Calculated properties

Within r2SCAN shifted to the HSE06 gap, cubic N<sub>12</sub>P<sub>6</sub>SZn<sub>4</sub> in I-43m, no. 217 is found to have an optical absorption edge at 10 μm⁻¹ (direct transitions only) of 6.36 eV, a direct absorption coefficient at 589 nm of 0.00 per μm and a maximum theoretical PV efficiency for a 0.5-micrometer-thick absorber (direct absorption only) of 0.0 %. Rb2CuAuBr2Cl4 in I4/mmm was studied in r2SCAN+rVV10 shifted to the HSE06 gap, where its optical absorption edge at 10 μm⁻¹ (direct transitions only) equals 0.72 eV and its maximum theoretical PV efficiency for a 0.5-micrometer-thick absorber (direct absorption only) equals 17.3 %. Within r2SCAN+rVV10 shifted to the HSE06 gap, orthorhombic ClCuSe in Cmce, no. 64 is found to have an optical absorption edge at 10 μm⁻¹ (direct transitions only) of 1.16 eV and a maximum theoretical PV efficiency for a 0.5-micrometer-thick absorber (direct absorption only) of 30.3 %. Na3TcF8 in Pm-3m was studied in r2SCAN shifted to the HSE06 gap, where its optical absorption edge at 10 μm⁻¹ (direct transitions only) equals 4.26 eV, its direct absorption coefficient at 589 nm equals 0.00 per μm and its maximum theoretical PV efficiency for a 0.5-micrometer-thick absorber (direct absorption only) equals 0.0 %. Within r2SCAN shifted to the HSE06 gap, K2ThNpO6 in Fm-3m is found to have an optical absorption edge at 10 μm⁻¹ (direct transitions only) of 4.86 eV, a direct absorption coefficient at 589 nm of 0.00 per μm and a maximum theoretical PV efficiency for a 0.5-micrometer-thick absorber (direct absorption only) of 0.0 %. cubic potassium chlorate(VII) was studied in r2SCAN shifted to the HSE06 gap, where its optical absorption edge at 10 μm⁻¹ (direct transitions only) equals 9.10 eV, its direct absorption coefficient at 589 nm equals 0.00 per μm and its maximum theoretical PV efficiency for a 0.5-micrometer-thick absorber (direct absorption only) equals 0.0 %. CaO in Pm-3m was studied in r2SCAN shifted to the HSE06 gap, where its optical absorption edge at 10 μm⁻¹ (direct transitions only) equals 5.08 eV, its direct absorption coefficient at 589 nm equals 0.00 per μm and its maximum theoretical PV efficiency for a 0.5-micrometer-thick absorber (direct absorption only) equals 0.0 %. Within r2SCAN shifted to the HSE06 gap, cubic O<sub>12</sub>Pa<sub>3</sub>SbTl<sub>4</sub> in Im-3m, no. 229 is found to have an optical absorption edge at 10 μm⁻¹ (direct transitions only) of 3.81 eV, a direct absorption coefficient at 589 nm of 0.00 per μm and a maximum theoretical PV efficiency for a 0.5-micrometer-thick absorber (direct absorption only) of 0.7 %. Within r2SCAN+U shifted to the HSE06 gap, orthorhombic CoCuO<sub>8</sub>Pu<sub>2</sub> in Cmmm, no. 65 is found to have an optical absorption edge at 10 μm⁻¹ (direct transitions only) of 1.91 eV and a maximum theoretical PV efficiency for a 0.5-micrometer-thick absorber (direct absorption only) of 23.2 %. Within r2SCAN shifted to the HSE06 gap + SOC, cubic F<sub>6</sub>PbRb<sub>2</sub>Zn in Fm-3m, no. 225 is found to have an optical absorption edge at 10 μm⁻¹ (direct transitions only) of 5.51 eV, a direct absorption coefficient at 589 nm of 0.00 per μm and a maximum theoretical PV efficiency for a 0.5-micrometer-thick absorber (direct absorption only) of 0.0 %. Within r2SCAN shifted to the HSE06 gap, cubic CaCd<sub>3</sub>Cs<sub>4</sub>F<sub>12</sub> in Im-3m, no. 229 is found to have an optical absorption edge at 10 μm⁻¹ (direct transitions only) of 7.64 eV, a direct absorption coefficient at 589 nm of 0.00 per μm and a maximum theoretical PV efficiency for a 0.5-micrometer-thick absorber (direct absorption only) of 0.0 %.